[r²SCAN+U] Ho1 O3 V1 (space group Pnma, No. 62): modulus of rigidity = 91 GPa, E = 238 GPa
[DFT (LDA)] Mg5 S2 Se2 Te2 Zn1 (space group P1, No. 1): computed E_gap = 1.62 eV
[r²SCAN+rVV10] F2 In1 Tl1 (space group P4mm, No. 99): electron density-of-states effective mass = 0.56 m₀, 300 K effective density of conduction-band states NC = 1.1e+19 cm^-3, energy difference between the first and second conduction bands = 0.00 eV, hole eff. mass = 0.60 m₀, hole DOS mass mdh = 0.76 m₀, effective density of states in the valence band at 300 K = 1.6e+19 cm^-3
[DFT-r2SCAN] Al1 F6 Na1 Zn1 (space group P3̄1c, No. 163): basal-plane hole effective mass = 14 m₀
[r²SCAN+SOC] aluminium orthovanadate (AlVO₄) (space group C222₁, No. 20): r2SCAN band gap with spin-orbit coupling = 3.76 eV
[r²SCAN+rVV10] Fr2TlYCl6 (space group Fm-3m): ΔE_hull = 19 meV/atom, D_calc = 4.43 g/cm³, formation energy with SOC = -2.264 eV per atom
[r²SCAN+SOC] Ba1 Ir2 Ni1 (space group R3m, No. 160): V/N = 22.6 Å^3/atom
[DFT-r2SCAN] Bi2 O1 S1 Sr5 (space group P4/mmm, No. 123): Debye temperature from elastic constants = 243.8 K
[r²SCAN+rVV10] film of WB₂(0001) on InGaN₂(100) [wurtzite (11-20)]: minimum distance across the interface d_min = 1.99 Å, interfacial dipole energy = 1.14 eV
[r²SCAN+rVV10] Pu1 Rb1 S4 V1 (space group P2₁/m, No. 11): enthalpy of formation = -1.55 eV per atom
[DFT-PBEsol] ZrMo3N4 (space group Pm-3m): computed E_gap = 0.00 eV
[r²SCAN+rVV10] La2 Rb3 Te6 U1 (space group C2/m, No. 12): computed E_gap = 0.52 eV
[r²SCAN+rVV10] Fr2 I6 Pa1 (space group Fm3̄m, No. 225): effective mass of electrons = 8.40 m₀
[DFT-PBEsol] Al3 As2 P1 (space group P3m1, No. 156): effective mass of electrons = 0.31 m₀
[DFT-r2SCAN] Ni3PdN (space group Cmmm): resistivity × MFP, worst axis = 16.5 ×10⁻¹⁶ Ω m², transport spin polarization = 8 %
[DFT-r2SCAN] Au2 Be1(101) slab (space group I4/mmm, No. 139), half a plane of Be termination above Au: vacuum work function = 4.60 eV
[r²SCAN+U] Lu1 Ni2 O4 (space group Fd3̄m, No. 227): intraband plasma frequency = 1.65 eV, Fermi-surface rms average of vF = 1.48 ×10⁵ m/s, resistivity–mean free path product (ρλ) = 30.4 ×10⁻¹⁶ Ω m², transport spin polarization = 100 %
[DFT-r2SCAN] Rb3MoH7 (space group Fmm2): computed direct band gap = 2.22 eV
[DFT-r2SCAN] Co13 Ni3 (space group Amm2, No. 38): magnetic moment per atom = 1.59 μ_B/atom
[DFT-r2SCAN] SrNiOS (space group P4/nmm), at 300 K: wavenumber below which vibrational modes carry 50% of the heat current = 68 cm^-1, wavenumber below which vibrational modes carry 90% of the heat current = 145 cm^-1
[r²SCAN+rVV10] a-ZnO–SnO₂–In₂O₃–WO₃ (50.3 mol% ZnO, 25.1 mol% SnO₂, 9.3 mol% In₂O₃, 15.3 mol% WO₃) (remark: a learned potential made the glass): optical dielectric constant = 4.26, static permittivity εs = 16.1
[DFT-r2SCAN] La1 Pd6 Zr1 (space group P4/mmm, No. 123), -0.75% uniaxial strain along [100]: unit cell dimension c = 8.246 Å, D_calc = 10.47 g/cm³, mean nearest-neighbour (NN) spacing = 2.824 Å, d_min(Zr–first shell) = 2.800 Å, distance from zirconium to the furthest atom in its first coordination sphere = 2.890 Å, average Poisson strain = 0.247 %
[N12] Pb1 Se1 Sn4 Te4 (space group I4mm, No. 107), +3% biaxial strain in the (100) plane: V/N = 33.0 Å^3/atom
[DFT-r2SCAN] Al2 Co2 Fe2 Ir1 Ni1 (space group P4̄m2, No. 115): reflectivity at 450 nm = 59 %, reflectivity at 550 nm = 55 %, reflectivity at 633 nm = 53 %, reflectivity at 650 nm = 52 %